* Ni2NbGa (P63/mmc, no. 194): r2SCAN meta-GGA unscreened plasma frequency 2.55 eV, rms electron group velocity at E_F 2.47 ×10⁵ m/s, ρ_0λ product 21.8 ×10⁻¹⁶ Ω m², minimum plasma frequency 2.02 eV, Drude plasma energy (maximum over directions) 2.77 eV, resistivity × MFP along the best axis 19.5 ×10⁻¹⁶ Ω m²
* YFeRuP2 (I-4m2): r2SCAN meta-GGA unscreened plasma frequency 3.96 eV, rms electron group velocity at E_F 4.38 ×10⁵ m/s, ρ_0λ product 15.8 ×10⁻¹⁶ Ω m², minimum plasma frequency 3.32 eV, Drude plasma energy (maximum over directions) 4.99 eV, resistivity × MFP along the best axis 10.9 ×10⁻¹⁶ Ω m²
* CaMnSbO6 (P-31c, no. 163): r²SCAN+U unscreened plasma frequency 0.93 eV, rms electron group velocity at E_F 0.83 ×10⁵ m/s, ρ_0λ product 52.3 ×10⁻¹⁶ Ω m², minimum plasma frequency 0.74 eV, Drude plasma energy (maximum over directions) 1.22 eV, resistivity × MFP along the best axis 32.3 ×10⁻¹⁶ Ω m²
* V3Rh2Ir3 (Immm): r2SCAN meta-GGA unscreened plasma frequency 4.74 eV, rms electron group velocity at E_F 3.90 ×10⁵ m/s, ρ_0λ product 9.72 ×10⁻¹⁶ Ω m², minimum plasma frequency 4.13 eV, Drude plasma energy (maximum over directions) 5.24 eV, resistivity × MFP along the best axis 8.10 ×10⁻¹⁶ Ω m²
* GaBi (P4/nmm, no. 129): r²SCAN+rVV10 unscreened plasma frequency 3.76 eV, rms electron group velocity at E_F 7.04 ×10⁵ m/s, ρ_0λ product 26.3 ×10⁻¹⁶ Ω m², minimum plasma frequency 3.12 eV, Drude plasma energy (maximum over directions) 4.05 eV, resistivity × MFP along the best axis 23.5 ×10⁻¹⁶ Ω m²
* Sc3GaO (P63/mmc, no. 194): r2SCAN meta-GGA unscreened plasma frequency 2.62 eV, rms electron group velocity at E_F 2.65 ×10⁵ m/s, ρ_0λ product 21.1 ×10⁻¹⁶ Ω m², minimum plasma frequency 2.51 eV, Drude plasma energy (maximum over directions) 2.82 eV, resistivity × MFP along the best axis 18.7 ×10⁻¹⁶ Ω m²
* Hf2Ru3Sn (P4/mmm): r2SCAN meta-GGA unscreened plasma frequency 2.01 eV, rms electron group velocity at E_F 3.20 ×10⁵ m/s, ρ_0λ product 50.0 ×10⁻¹⁶ Ω m², minimum plasma frequency 0.66 eV, Drude plasma energy (maximum over directions) 2.42 eV, resistivity × MFP along the best axis 36.0 ×10⁻¹⁶ Ω m²
* NiRh3Ge4 (Pm, no. 6): r2SCAN meta-GGA unscreened plasma frequency 3.39 eV, rms electron group velocity at E_F 4.57 ×10⁵ m/s, ρ_0λ product 21.9 ×10⁻¹⁶ Ω m², minimum plasma frequency 1.66 eV, Drude plasma energy (maximum over directions) 5.10 eV, resistivity × MFP along the best axis 10.7 ×10⁻¹⁶ Ω m²
* Ca2Ni4RuGe3 (P-4m2, no. 115): r2SCAN meta-GGA unscreened plasma frequency 3.39 eV, rms electron group velocity at E_F 3.53 ×10⁵ m/s, ρ_0λ product 15.9 ×10⁻¹⁶ Ω m², minimum plasma frequency 1.40 eV, Drude plasma energy (maximum over directions) 4.03 eV, resistivity × MFP along the best axis 11.4 ×10⁻¹⁶ Ω m²
* CaPd4CuGa2 (R-3m, no. 166): r2SCAN meta-GGA unscreened plasma frequency 5.69 eV, rms electron group velocity at E_F 6.91 ×10⁵ m/s, ρ_0λ product 11.2 ×10⁻¹⁶ Ω m², minimum plasma frequency 4.47 eV, Drude plasma energy (maximum over directions) 6.21 eV, resistivity × MFP along the best axis 9.52 ×10⁻¹⁶ Ω m²
* MnCrS4 (P2/m, no. 10): r²SCAN+rVV10 unscreened plasma frequency 2.18 eV, rms electron group velocity at E_F 3.06 ×10⁵ m/s, ρ_0λ product 33.4 ×10⁻¹⁶ Ω m², minimum plasma frequency 1.61 eV, Drude plasma energy (maximum over directions) 2.65 eV, resistivity × MFP along the best axis 22.3 ×10⁻¹⁶ Ω m²
* Ba4PtGa3 (Pmm2, no. 25): r2SCAN meta-GGA unscreened plasma frequency 2.38 eV, rms electron group velocity at E_F 2.72 ×10⁵ m/s, ρ_0λ product 25.7 ×10⁻¹⁶ Ω m², minimum plasma frequency 1.57 eV, Drude plasma energy (maximum over directions) 3.02 eV, resistivity × MFP along the best axis 17.6 ×10⁻¹⁶ Ω m²
* Sr2CaRh4As3 (P-4m2, no. 115): r2SCAN meta-GGA unscreened plasma frequency 2.57 eV, rms electron group velocity at E_F 3.62 ×10⁵ m/s, ρ_0λ product 28.9 ×10⁻¹⁶ Ω m², minimum plasma frequency 2.41 eV, Drude plasma energy (maximum over directions) 2.87 eV, resistivity × MFP along the best axis 24.0 ×10⁻¹⁶ Ω m²
* Cr2Ni9Cu (P4/mmm): r2SCAN meta-GGA unscreened plasma frequency 3.01 eV, rms electron group velocity at E_F 2.01 ×10⁵ m/s, ρ_0λ product 12.7 ×10⁻¹⁶ Ω m², minimum plasma frequency 2.13 eV, Drude plasma energy (maximum over directions) 3.36 eV, resistivity × MFP along the best axis 10.7 ×10⁻¹⁶ Ω m²
* VPd14Zn (P4/mmm): r2SCAN meta-GGA unscreened plasma frequency 4.01 eV, rms electron group velocity at E_F 2.95 ×10⁵ m/s, ρ_0λ product 11.2 ×10⁻¹⁶ Ω m², minimum plasma frequency 3.57 eV, Drude plasma energy (maximum over directions) 4.21 eV, resistivity × MFP along the best axis 10.2 ×10⁻¹⁶ Ω m²
* Ta4AlC2 (Cmcm, no. 63): r2SCAN meta-GGA unscreened plasma frequency 3.37 eV, rms electron group velocity at E_F 4.21 ×10⁵ m/s, ρ_0λ product 20.2 ×10⁻¹⁶ Ω m², minimum plasma frequency 2.52 eV, Drude plasma energy (maximum over directions) 4.34 eV, resistivity × MFP along the best axis 12.2 ×10⁻¹⁶ Ω m²